Compound  Space group  Method  Result
cubic CdCaNaP  F-43m  LDA  unit-cell volume 339.3 Å³; number of atoms in the cell 16; volume per atom 21.21 Å³
tetragonal CuBaGe3  I4mm  PBEsol  cell volume (10 atoms) 204.8 Å³; volume per atom 20.48 Å³
Ba2AuBi3  Pmm2  r2SCAN+rVV10  unit cell volume (6 atoms) 217.1 Å³
orthorhombic PtIrCoRuSi8  Pmm2  PBEsol  volume of the conventional unit cell (Z = 1) 173.9 Å³
trigonal In2SbSe2  P-3m1  r2SCAN+rVV10  unit cell volume (Z = 2) 309.3 Å³; volume per atom 30.93 Å³
orthorhombic AgPd2Ca3  Cmmm  r2SCAN  volume of the unit cell 271.7 Å³; number of formula units Z 2; volume per atom 22.64 Å³
trigonal Nb6Mg3O11  P-3m1  r2SCAN  conventional cell volume 236.6 Å³; number of formula units Z 1; volume per atom 11.83 Å³
orthorhombic germanium(IV) selenide (GeSe2)  Ibam  optB88-vdW  unit cell volume 352.9 Å³; number of formula units Z 4
hexagonal GaZnMn4C2  P-6m2  PET-OMat-S (machine-learned potential)  unit cell volume (Z = 1) 89.29 Å³
trigonal RuW2  P-3m1  MACE-MPA-0 (machine-learned potential)  unit-cell volume 91.82 Å³; number of formula units Z 2; volume per atom 15.30 Å³
monoclinic Zn6PdTi  C2/m  PET-OMAD-S (machine-learned potential)  unit cell volume 224.8 Å³; number of atoms in the cell 16
monoclinic PuPdI6  C2/m  r2SCAN+rVV10  unit cell volume (Z = 2) 622.6 Å³
MgZnO2  P4/mmm  PET-OMat-S (machine-learned potential)  conventional cell volume (4 atoms) 39.77 Å³
trigonal thallium thiogallate (TlGaS2)  P3m1  PBE+D3(BJ)  conventional cell volume (8 atoms) 192.5 Å³
tetragonal NbBiLi2O6  P4/m  r2SCAN  unit cell volume (10 atoms) 120.3 Å³; volume per atom 12.03 Å³
Pt2AgGa  P4/mmm  r2SCAN  unit cell volume 61.56 Å³; number of formula units Z 1